Computed values

r2SCAN meta-GGA run on ScTiCoNi [F-43m] finished: number of electrons in occupied 3d states per Ni atom = 8.8, barycentre of the filled part of the Ni 3d band referenced to the Fermi energy = -2.71 eV
r2SCAN+U run on Rb2NpCl6 [Fm-3m] finished: number of electrons in occupied 4p states per Rb atom = 6.0, VBM-referenced center of mass of the occupied Rb 4p partial DOS = -9.35 eV, number of electrons in occupied 6d states per Np atom = 2.2, number of electrons in occupied 5f states per Np atom = 3.8, VBM-referenced center of mass of the occupied Np 5f partial DOS = -0.74 eV, number of electrons in occupied 3p states per Cl atom = 5.4
r2SCAN meta-GGA run on NbNiGa [#187] finished: number of electrons in occupied 4d states per Nb atom = 4.3, barycentre of the filled part of the Nb 4d band referenced to the Fermi energy = -2.41 eV, number of electrons in occupied 3d states per Ni atom = 8.8, barycentre of the filled part of the Ni 3d band referenced to the Fermi energy = -2.23 eV, number of electrons in occupied 4s states per Ga atom = 1.1, barycentre of the filled part of the Ga 4s band referenced to the Fermi energy = -7.18 eV
r2SCAN meta-GGA run on BaPdInSi₂ [#107] finished: number of electrons in occupied 5p states per In atom = 2.2, barycentre of the filled part of the In 5p band referenced to the Fermi energy = -3.17 eV, number of electrons in occupied 3p states per Si atom = 2.9, barycentre of the filled part of the Si 3p band referenced to the Fermi energy = -2.81 eV
r2SCAN meta-GGA run on W₃Mo [#225] finished: number of electrons in occupied 5d states per W atom = 4.9, barycentre of the filled part of the W 5d band referenced to the Fermi energy = -3.17 eV, number of electrons in occupied 4d states per Mo atom = 5.2, barycentre of the filled part of the Mo 4d band referenced to the Fermi energy = -3.17 eV
r2SCAN+rVV10 run on C3H6F3O3SSe2 [P-1] finished: number of electrons in occupied 4p states per Se atom = 3.6, VBM-referenced center of mass of the occupied Se 4p partial DOS = -2.82 eV, number of electrons in occupied 3p states per S atom = 1.4, VBM-referenced center of mass of the occupied S 3p partial DOS = -6.35 eV, number of electrons in occupied 2p states per F atom = 5.1, VBM-referenced center of mass of the occupied F 2p partial DOS = -6.16 eV
r2SCAN+rVV10 run on Ba₂Cd₂As₂O [#194] finished: number of electrons in occupied 4p states per As atom = 4.7, VBM-referenced center of mass of the occupied As 4p partial DOS = -1.71 eV, number of electrons in occupied 2p states per O atom = 5.3, VBM-referenced center of mass of the occupied O 2p partial DOS = -2.45 eV
r2SCAN meta-GGA run on BaPd4Ge4 [I4/m] finished: number of electrons in occupied 4p states per Ge atom = 2.8, barycentre of the filled part of the Ge 4p band referenced to the Fermi energy = -3.40 eV